Within r2SCAN meta-GGA, Hf2ZrNi4Sb4 (space group I-42m) is found to have a phonon entropy Sph(50 K) of 30 J/(mol K), a phonon entropy Sph(100 K) of 113 J/(mol K), a phonon entropy Sph(200 K) of 261 J/(mol K), a phonon entropy Sph(298 K) of 361 J/(mol K), a phonon entropy Sph(600 K) of 547 J/(mol K) and a phonon entropy Sph(1000 K) of 685 J/(mol K).
amorphous W₀.₄₈Zr₀.₃₈Al₀.₁₄ alloy was studied in r2SCAN meta-GGA (remark: a learned potential made the glass), where its density of states at the Fermi level equals 0.78 per eV per atom and its Sommerfeld constant from the bare density of states equals 2.2 ×10⁻⁴ k_B/K per atom.
Within r2SCAN+rVV10, BaAs (space group P-62m) is found to have a Cv(50 K) of 26.2 J/(mol K), a Cv(100 K) of 40.8 J/(mol K), a Cv(200 K) of 47.2 J/(mol K), a Cv(298 K) of 48.6 J/(mol K), a Cv(600 K) of 49.6 J/(mol K) and a Cv(1000 K) of 49.8 J/(mol K).
In₅AgLa₆ (space group Cmmm) was studied in r2SCAN meta-GGA, where its E_above_hull equals 28 meV atom⁻¹, its cohesive energy of the solid equals 3.77 eV per atom, its density of states at the Fermi level equals 0.82 per eV per atom, its bare linear specific-heat coefficient γb equals 23.0 mJ/(mol K²) and its crystal density equals 6.83 g/cm^3.
Within r2SCAN meta-GGA, Ga₂Mn₂Y₂C (space group C2/m) is found to have an E_above_hull of 0.0 meV atom⁻¹, a cohesive energy of the solid of 4.55 eV per atom, a density of states at the Fermi level of 0.38 per eV per atom, a bare linear specific-heat coefficient γb of 6.23 mJ/(mol K²) and a crystal density of 5.91 g/cm^3.
SiSeS (space group P2₁/c) was studied in a learned potential, harmonic, at constant volume, without any electrons' part, on a structure that the potential relaxed and DFT didn't, where its lattice specific heat Cv at 298 K (harmonic phonons, ML potential) equals 62.7 J/(mol K).
a-Sn₀.₂₉In₀.₂₈Zr₀.₂₅Ga₀.₁₈O₁.₇₇ was studied in r2SCAN+rVV10 (remark: a learned potential made the glass), where its vibrational contribution to the entropy at 300 K equals 2.42 k_B per atom and its ZPE equals 66.7 meV atom⁻¹.
Within PBEsol+DMFT at 600 K with a fixed double counting, Co₄ScGe₆ (space group I-42m) is found to have a relative DMFT spectral weight of the magnetic ions at the poorer gap edge (taken as 0 for no gap or a gap set by a wide band) of 0.00 % and an electronic heat capacity coefficient by DMFT of 13.8 mJ/(mol K²).
Ga₂IrRhY (space group I-4m2) was studied in r2SCAN meta-GGA, where its E_above_hull equals 13 meV atom⁻¹, its cohesive energy of the solid equals 5.32 eV per atom, its density of states at the Fermi level equals 0.40 per eV per atom, its bare linear specific-heat coefficient γb equals 4.75 mJ/(mol K²), its crystal density equals 9.84 g/cm^3 and its DFT+SOC formation energy equals -0.837 eV per atom.
Within r2SCAN meta-GGA, Be₂YbSi₂ (space group P4/nmm) is found to have an E_above_hull of 17 meV atom⁻¹, a cohesive energy of the solid of 4.16 eV per atom, a density of states at the Fermi level of 0.21 per eV per atom, a bare linear specific-heat coefficient γb of 2.50 mJ/(mol K²), a crystal density of 5.80 g/cm^3 and a DFT+SOC formation energy of -0.368 eV per atom.
Rh2CuAl3 (space group P3m1) was studied in PBEsol+DMFT, where its Sommerfeld coefficient γ equals 9.558 mJ/(mol K²).
Within r2SCAN meta-GGA, Cr₈InCd₃S₁₆ (space group R3m) is found to have an E_above_hull of 8 meV atom⁻¹, a cohesive energy of the solid of 3.88 eV per atom, a density of states at the Fermi level of 0.26 per eV per atom, a bare linear specific-heat coefficient γb of 17.1 mJ/(mol K²) and a crystal density of 4.19 g/cm^3.
Within r2SCAN+rVV10, Y4Sb3As (space group Cmmm) is found to have an E_above_hull of 24 meV atom⁻¹, a cohesive energy of the solid of 5.09 eV per atom, a density of states at the Fermi level of 0.11 per eV per atom, a bare linear specific-heat coefficient γb of 2.08 mJ/(mol K²), a crystal density of 5.85 g/cm^3 and a DFT+SOC formation energy of -1.489 eV per atom.
Ce₂CS (space group R-3m) was studied in r2SCAN meta-GGA, where its E_above_hull equals 0.0 meV atom⁻¹, its cohesive energy of the solid equals 5.98 eV per atom, its density of states at the Fermi level equals 1.09 per eV per atom, its bare linear specific-heat coefficient γb equals 10.32 mJ/(mol K²) and its crystal density equals 6.32 g/cm^3.
GePO₃F (space group P2₁/c) was studied in r2SCAN+rVV10, where its phonon entropy Sph(50 K) equals 14.4 J/(mol K), its phonon entropy Sph(100 K) equals 39.0 J/(mol K), its phonon entropy Sph(200 K) equals 84.6 J/(mol K), its phonon entropy Sph(298 K) equals 121.8 J/(mol K), its phonon entropy Sph(600 K) equals 204.0 J/(mol K) and its phonon entropy Sph(1000 K) equals 274.2 J/(mol K).
Within r2SCAN meta-GGA, Sr₂SnO₈H₈ (space group P2₁/c) is found to have a Cv(50 K) of 48 J/(mol K), a Cv(100 K) of 122 J/(mol K), a Cv(200 K) of 220 J/(mol K), a Cv(298 K) of 277 J/(mol K), a Cv(600 K) of 359 J/(mol K) and a Cv(1000 K) of 399 J/(mol K).
Within r2SCAN meta-GGA, Al₃Zn₂La (space group P6/mmm) is found to have an E_above_hull of 58 meV atom⁻¹, a cohesive energy of the solid of 3.31 eV per atom, a density of states at the Fermi level of 0.49 per eV per atom, a bare linear specific-heat coefficient γb of 6.90 mJ/(mol K²) and a crystal density of 5.10 g/cm^3.
Within PBEsol+DMFT, ZrMn2B2 (space group I4/mmm) is found to have a Sommerfeld coefficient γ of 36.725 mJ/(mol K²).
Pd₂NiMg₃ (space group P-3m1) was studied in r2SCAN meta-GGA, where its E_above_hull equals 40 meV atom⁻¹, its cohesive energy of the solid equals 3.49 eV per atom, its density of states at the Fermi level equals 0.45 per eV per atom, its bare linear specific-heat coefficient γb equals 6.36 mJ/(mol K²) and its crystal density equals 6.32 g/cm^3.
Within r2SCAN+rVV10, GaInZnTe₄ (space group I-4) is found to have a Cv(50 K) of 80.5 J/(mol K), a Cv(100 K) of 133.0 J/(mol K), a Cv(200 K) of 161.7 J/(mol K), a Cv(298 K) of 168.7 J/(mol K), a Cv(600 K) of 172.9 J/(mol K) and a Cv(1000 K) of 174.3 J/(mol K).
Measurements on Fe (Im-3m) find a Sommerfeld coefficient of 4.98 mJ/(mol K²) (low temperature, low-temperature heat capacity). Within PBEsol+DMFT, hcp Fe (space group P63/mmc) is found to have a Sommerfeld coefficient γ of 4.221 mJ/(mol K²).
CoV (space group Pm-3m) was studied in PBEsol+DMFT, where its Sommerfeld coefficient γ equals 26.20 mJ/(mol K²).
Within PBEsol+DMFT, a (0001)-cut slab of Ni₂Co (t_film ≈ 12 Å, surface ∥ parent {111}_cubic, outermost Ni → Cu) is found to have a Sommerfeld coefficient γ of 52.77 mJ/(mol K²).
Within r2SCAN meta-GGA, AlMg₃B₈ (space group P6/mmm) is found to have an E_above_hull of 0.0 meV atom⁻¹, a cohesive energy of the solid of 5.04 eV per atom, a density of states at the Fermi level of 0.16 per eV per atom, a bare linear specific-heat coefficient γb of 4.7 mJ/(mol K²) and a crystal density of 2.80 g/cm^3.